Simulation summary

[HSE06] C9H6CoN8O2 in C2: computed least direct gap = 3.35 eV
[HSE06] Fr2PoO3 in P-3: computed least direct gap = 4.53 eV, computed band gap with spin-orbit coupling = 4.28 eV, computed least direct gap with spin-orbit coupling = 4.45 eV